V4SiSe4S4 (space group F-43m, cubic) by r2SCAN+U and PBEsol+U (remark: signs depend on the cell's orientation) → piezo constant e14 0.10 C m⁻², piezo constant e16 0.04 C m⁻², piezo constant e21 0.10 C m⁻², piezo constant e22 0.01 C m⁻², piezo constant e23 -0.05 C m⁻², piezo constant e25 0.12 C m⁻²
γ-PbGe4O9 by DFT-r2SCAN (remark: signs depend on the cell's orientation) → piezo constant e34 -0.44 C m⁻², piezo constant e36 -0.43 C m⁻²
LaYS2F2 (space group P4mm, tetragonal) by DFT-r2SCAN (remark: signs depend on the cell's orientation) → piezo constant e15 0.14 C m⁻², piezo constant e31 0.22 C m⁻², piezo constant e33 0.01 C m⁻²
crawfordite (Na3Sr(CO3)(PO4)) by DFT-r2SCAN (remark: signs depend on the cell's orientation) → piezo constant e34 0.12 C m⁻², piezo constant e36 0.07 C m⁻²
La5InSe8 (space group I-4, tetragonal) by r2SCAN+rVV10 and r2SCAN (remark: signs depend on the cell's orientation) → piezo constant e14 -0.37 C m⁻², piezo constant e15 -0.27 C m⁻², piezo constant e31 -0.02 C m⁻², piezo constant e36 -0.29 C m⁻²
ZnBeSe2 (space group Cm) by DFT-r2SCAN (remark: signs depend on the cell's orientation) → piezo constant e31 0.05 C m⁻², piezo constant e32 -0.02 C m⁻², piezo constant e33 0.01 C m⁻², piezo constant e35 0.01 C m⁻²
AgAlP2Se6 (space group C2) by r2SCAN+rVV10 and r2SCAN (remark: signs depend on the cell's orientation) → piezo constant e34 0.01 C m⁻², piezo constant e36 0.00 C m⁻²
In2SnSe5 (space group P1, triclinic) by r2SCAN+rVV10 and r2SCAN (remark: signs depend on the cell's orientation) → piezo constant e31 0.08 C m⁻², piezo constant e32 0.06 C m⁻², piezo constant e33 0.09 C m⁻², piezo constant e34 0.08 C m⁻², piezo constant e35 0.24 C m⁻², piezo constant e36 -0.04 C m⁻²
Ti3Pt4Sb4 (space group I-42m, tetragonal) by DFT-r2SCAN (remark: signs depend on the cell's orientation) → piezo constant e14 -0.30 C m⁻², piezo constant e36 -0.29 C m⁻²
Zn2AuGaTe4 (space group I-42m, tetragonal) by r2SCAN+rVV10 and r2SCAN (remark: signs depend on the cell's orientation) → piezo constant e14 -0.01 C m⁻², piezo constant e36 -0.07 C m⁻²
NiP2Se6 (space group C2, monoclinic) by r2SCAN+rVV10 and r2SCAN (remark: signs depend on the cell's orientation) → piezo constant e14 -0.02 C m⁻², piezo constant e16 -0.11 C m⁻², piezo constant e21 -0.10 C m⁻², piezo constant e22 0.11 C m⁻², piezo constant e23 0.03 C m⁻², piezo constant e25 -0.02 C m⁻²
Cu2Al2Se3S (space group C2, monoclinic) by DFT-r2SCAN (remark: signs depend on the cell's orientation) → piezo constant e14 0.00 C m⁻², piezo constant e16 -0.04 C m⁻², piezo constant e21 -0.03 C m⁻², piezo constant e22 0.06 C m⁻², piezo constant e23 0.10 C m⁻², piezo constant e25 0.03 C m⁻²
Ag2CdSiSe2S2 (space group C2, monoclinic) by DFT-r2SCAN (remark: signs depend on the cell's orientation) → piezo constant e14 -0.16 C m⁻², piezo constant e16 0.21 C m⁻², piezo constant e21 0.19 C m⁻², piezo constant e22 -0.02 C m⁻², piezo constant e23 -0.24 C m⁻², piezo constant e25 -0.17 C m⁻²
Mg4MnSe5 (space group Cm, monoclinic) by r2SCAN+rVV10 and HSE06 (remark: signs depend on the cell's orientation) → piezo constant e31 0.09 C m⁻², piezo constant e32 -0.19 C m⁻², piezo constant e33 0.11 C m⁻², piezo constant e35 -0.14 C m⁻²
Y3CuGeSe7 (space group P6_3, hexagonal) by DFT-r2SCAN (remark: signs depend on the cell's orientation) → piezo constant e14 -0.08 C m⁻², piezo constant e15 -0.29 C m⁻², piezo constant e31 -0.30 C m⁻², piezo constant e33 1.52 C m⁻²
SrAg2SiSe2S2 (space group C2, monoclinic) by DFT-r2SCAN (remark: signs depend on the cell's orientation) → piezo constant e14 0.10 C m⁻², piezo constant e16 -0.06 C m⁻², piezo constant e21 0.03 C m⁻², piezo constant e22 -0.22 C m⁻², piezo constant e23 -0.38 C m⁻², piezo constant e25 0.27 C m⁻²
CaLaNS (space group R3m, rhombohedral) by DFT-r2SCAN (remark: signs depend on the cell's orientation) → piezo constant e15 -1.01 C m⁻², piezo constant e22 0.69 C m⁻², piezo constant e31 -0.47 C m⁻², piezo constant e33 -0.23 C m⁻²